Calculated properties

PBEsol run on ordered Ba₀.₅Sr₀.₅Pt in Pmma finished: room-temperature resistivity = 33.6 μΩ·cm
r2SCAN+rVV10 run on NiCs₂Te₄ in Cmcm finished: crystallographic density Dx = 4.95 g/cc, cohesive energy of the solid = 3.01 eV/atom
LDA run on Zr₃CN₂(101̄0) surface in P3̄m1, 5.6-Å-thick slab finished: work function Φ = 3.27 eV
PBEsol+DMFT at 600 K with a fixed double counting, paramagnetic run on Cr₂NdAsO in I4₁/amd, double counting: fixed, kelvin: 600 (remark: 4f levels left out; 4f moments left out) finished: PM-state E_gap (DMFT) = 0.0 eV, largest long-lived local moment along one axis in paramagnetic DMFT = 3.56 Bohr magnetons, highest DMFT-calculated instantaneous local moment along the quantization axis = 3.81 Bohr magnetons
HSE06 run on TiLu₂PbO₆ in P2₁/m finished: calculated band gap = 2.47 eV
r2SCAN run on Tc₂P₃ in C2/m finished: total magnetic moment per atom = 0.00 μB per atom
r2SCAN+rVV10 run on Tl3Ag2SbTe4 in C2/m finished: formation energy per atom = -0.22 eV/atom
r2SCAN+rVV10 run on CsLi2AgPo2 in C2/m finished: total magnetic moment per atom = 0.00 μB per atom
PET-OMAD-S (machine-learned potential) run on Ti2HfCN2 in I4/mmm finished: volume per atom = 10.4 Å³ per atom
HSE06 run on TaBa₂SbO₆ in R3 finished: volume per atom = 16.4 Å³ per atom
r2SCAN run on PdLiH in Pmm2 finished: formation energy per atom = -0.38 eV/atom
a calculation of effective masses (r2SCAN on HSE06's structure, without spin-orbit coupling) run on AuAg₃Se₂ in Cmme finished: hole effective mass in the lightest direction = 0.21 m_e, hole effective mass in the heaviest direction = 1.26 m_e, energy separation to the next band at the valence band maximum = 0.40 eV, minimum interband spacing to the next-higher band over near-edge electron states = 0.44 eV, minimum VB1–VB2 splitting over states near the VBM = 0.32 eV, r2SCAN mean effective mass m* of the heavier carrier type = 0.43 m_e